Computed values

Ga2B2NAs3 in Amm2 was studied in optB88-vdW, where its cell volume equals 257.6 Å³ and its number of atoms in the cell equals 16.
Within r2SCAN, Ta5Ru6Cu in Immm is found to have a cell volume (24 atoms) of 364.6 Å³ and a volume per atom of 15.19 Å³.
Within r2SCAN+D3(BJ)-ATM, Al2Ga2PSb3 in Pmm2 is found to have a cell volume of 211.3 Å³, a number of formula units Z of 1 and a volume per atom of 26.42 Å³.
Sc2OsSn in Fm-3m was studied in r2SCAN+rVV10, where its cell volume equals 299.0 Å³ and its number of formula units Z equals 4.
Within PBEsol, Al2MnVB2 in Amm2 is found to have a cell volume of 123.5 Å³ and a number of atoms in the cell of 12.
Cd2Hg2S3Te in Cm was studied in SevenNet-l3i5 (machine-learned potential), where its cell volume equals 462.6 Å³ and its number of atoms in the cell equals 16.
SnCdCu2S2Se2 in P1 was studied in r2SCAN, where its cell volume equals 182.6 Å³ and its number of atoms in the cell equals 8.
Au2Pd5O8 in P41212 was studied in PBEsol, where its cell volume (Z = 4) equals 779.4 Å³ and its volume per atom equals 12.99 Å³.
Ba4UN4 in C2/m was studied in r2SCAN+rVV10, where its cell volume (18 atoms) equals 470.2 Å³.
Al12Ni18RbTe2 in P4/mmm was studied in r2SCAN, where its cell volume equals 446.5 Å³ and its number of atoms in the cell equals 33.
InAgCs2Cl2F4 in I4/mmm was studied in PBEsol, where its cell volume (Z = 2) equals 451.5 Å³ and its volume per atom equals 22.57 Å³.
Ta2CrS6 in P-31m was studied in r2SCAN, where its cell volume (Z = 1) equals 173.2 Å³.
ScLaSi in I4/mmm was studied in r2SCAN+rVV10, where its cell volume (12 atoms) equals 305.3 Å³.
Within SevenNet-l3i5 (machine-learned potential), cubic manganese(III) oxide is found to have a cell volume of 887.6 Å³ and a number of formula units Z of 16.
Within LDA, Nb in Im-3m is found to have a cell volume (2 atoms) of 34.29 Å³.
Cs2MgH4 in I4/mmm was studied in rev-vdW-DF2, where its cell volume equals 275.1 Å³ and its number of formula units Z equals 2.
Within optB86b-vdW, CeNi in Cmcm is found to have a cell volume of 158.1 Å³ and a number of atoms in the cell of 8.
ZrMn2Ti3Nb3Au3 in Cmm2 was studied in r2SCAN, where its cell volume equals 413.8 Å³ and its number of formula units Z equals 2.
Within r2SCAN, ZrCuLuS4 in Imma is found to have a cell volume of 590.8 Å³, a number of formula units Z of 4 and a volume per atom of 21.10 Å³.
IrCoTi2La in Cmcm was studied in r2SCAN+rVV10, where its cell volume equals 371.4 Å³, its number of atoms in the cell equals 20 and its volume per atom equals 18.57 Å³.
Within OFR2, body-centered cubic molybdenum is found to have a cell volume (2 atoms) of 30.91 Å³.
Al2Sc3N5 in Immm was studied in PBEsol, where its cell volume equals 201.9 Å³, its number of atoms in the cell equals 20 and its volume per atom equals 10.09 Å³.
Within r2SCAN+SOC, Fr2PIBr4 in I4mm is found to have a cell volume (Z = 2) of 683.9 Å³ and a volume per atom of 42.75 Å³.
K3SF in Pm-3m was studied in r2SCAN, where its cell volume (5 atoms) equals 126.3 Å³.